formula; symmetry; theory; energy above hull (E_hull) [meV atom⁻¹]; atomization energy per atom [eV per atom]; electronic DOS g(E_F) [per eV per atom]; bare Sommerfeld coefficient [mJ/(mol K²)]; theoretical density [g/cc]; spin-orbit-corrected formation energy per atom [eV per atom]
Cs4ThNp3Se8; R-3m, #166; r²SCAN+rVV10; 0.0; 4.67; 0.34; 12.8; 6.48; -1.732